Simulation summary

(001)-oriented Nd3TaO7 surface (C222_1, #20), outermost layer O, subsurface O and NdTa, from the bulk band edges
functional: DFT (r2SCAN)
remark: 4f levels left out
surface ionization energy: 5.99 eV

CdZnS2 (Pmc2_1, #26)
functional: DFT (r2SCAN)
energy above hull: 13 meV/atom
cohesive energy: 3.00 eV/atom
density: 4.50 g/cm³

LaVO4 (P21/c), N on O's site, site 4e at 0.34 0.61 0.02, in the growth that favours it most
functional: r2SCAN with HSE06 band edges
remark: further charges may be stable
formation energy with Fermi level at valence band top (charge +3): -2.97 eV
formation energy with Fermi level at valence band top (charge +2): -1.09 eV
formation energy with Fermi level at valence band top (charge +1): 0.60 eV
formation energy with Fermi level at valence band top (charge 0): 2.90 eV
formation energy with Fermi level at valence band top (charge -1): 4.89 eV

interface of Ge with Si, pseudomorphic on Si0.3125Ge0.6875(110)
functional: HSE06+SOC
electron barrier from the first layer into the second: -0.420 eV
hole barrier from the first layer into the second: 0.721 eV
computed first layer's gap: 0.624 eV
computed second layer's gap: 0.926 eV
expt.: the interface of Ge with Si: conduction band offset 0.16 eV (in size, average, amorphous or crystalline overlayers on (111), photoemission); the interface of Si with Ge: valence band offset 0.4 eV (in size, (111) face, Si deposited on cleaved Ge(111), photoemission)